* K2PdO2 (space group Immm): DFT-r2SCAN mean on-site force constant Φ_ii of K 53 N/m, mean on-site force constant Φ_ii of Pd 317 N/m, mean on-site force constant Φ_ii of O 152 N/m
* Fe3MnSi4(11-23) surface (space group R3): DFT-r2SCAN specific surface energy 1.97 J m-2
* In6AlAs6Sb (space group R3m), at 1 GPa: HISS+SOC (remark: doubtful: the gap is so narrow that the bands may be crossed or inverted) computed E_g 0.12 eV
* NiGaF6 (space group R-3): r²SCAN+U Ga–F nearest-neighbor distance 1.89 Å, Ni–F nearest-neighbor distance 1.90 Å